First-principles data

At the DFT-r2SCAN level, Ag₂AsS₂ (space group C2/m) (remark: metallic, and in good metals electrons carry most of the heat) shows a bulk over shear modulus of 4.90, a longitudinal sound speed of 3.42 km/s, a transverse sound speed of 1.37 km/s, a mean sound speed of 1.55 km/s, a Debye temperature of 163 K and a minimum lattice thermal conductivity of 0.43 W/(m K).
According to DFT-r2SCAN, Ga₄Pt₅Pd₄ (space group I4/m) (remark: metallic, and in good metals electrons carry most of the heat) has a bulk over shear modulus of 4.18, a longitudinal sound speed of 4.22 km/s, a transverse sound speed of 1.80 km/s, a mean sound speed of 2.03 km/s, a Debye temperature of 246 K and a minimum lattice thermal conductivity of 0.72 W/(m K).
According to DFT-r2SCAN, AuCuPd₂Mg₄ (space group R3̄m) (remark: metallic, and in good metals electrons carry most of the heat) has a bulk over shear modulus of 2.80, a longitudinal sound speed of 4.34 km/s, a transverse sound speed of 2.13 km/s, a mean sound speed of 2.40 km/s, a Debye temperature of 283 K and a minimum lattice thermal conductivity of 0.75 W/(m K).
At the DFT-r2SCAN level, Nb₄LiO₆ (space group Pmmm) (remark: metallic, and in good metals electrons carry most of the heat) shows a bulk over shear modulus of 2.06, a longitudinal sound speed of 7.59 km/s, a transverse sound speed of 4.12 km/s, a mean sound speed of 4.60 km/s, a Debye temperature of 585 K and a minimum lattice thermal conductivity of 1.6 W/(m K).
At the DFT-r2SCAN level, Sc3Co2Ru (space group P4/mmm) (remark: metallic, and in good metals electrons carry most of the heat) shows a bulk over shear modulus of 1.75, a longitudinal sound speed of 5.65 km/s, a transverse sound speed of 3.22 km/s, a mean sound speed of 3.58 km/s, a Debye temperature of 425 K and a minimum lattice thermal conductivity of 1.1 W/(m K).
According to DFT-r2SCAN, ordered Ta₀.₅Nb₁.₅Ga (space group Cmmm) (remark: metallic, and in good metals electrons carry most of the heat) has a bulk over shear modulus of 3.25, a longitudinal sound speed of 4.99 km/s, a transverse sound speed of 2.33 km/s, a mean sound speed of 2.63 km/s, a Debye temperature of 305 K and a minimum lattice thermal conductivity of 0.82 W/(m K).
At the DFT-r2SCAN level, InRh₅Ti₄ (space group P4/mmm) (remark: metallic, and in good metals electrons carry most of the heat) shows a bulk over shear modulus of 3.63, a longitudinal sound speed of 5.33 km/s, a transverse sound speed of 2.39 km/s, a mean sound speed of 2.70 km/s, a Debye temperature of 325 K and a minimum lattice thermal conductivity of 0.92 W/(m K).
According to DFT-r2SCAN, RhY₄SeS₂ (space group P2/m) (remark: metallic, and in good metals electrons carry most of the heat) has a bulk over shear modulus of 1.91, a longitudinal sound speed of 4.94 km/s, a transverse sound speed of 2.74 km/s, a mean sound speed of 3.05 km/s, a Debye temperature of 321 K and a minimum lattice thermal conductivity of 0.72 W/(m K).